Computed values

| crystal | space group | system | method | remark | number of unpaired spins in charge state +5 | number of unpaired spins in charge state +4 | number of unpaired spins in charge state +3 | number of unpaired spins in charge state +1 |
|---|---|---|---|---|---|---|---|---|
| Bi4Ta2O11 | P-1 | interstitial Ta | r²SCAN with HSE06 band edges | further charges may be stable | 0.00 | 1 | 0.00 | 0.00 |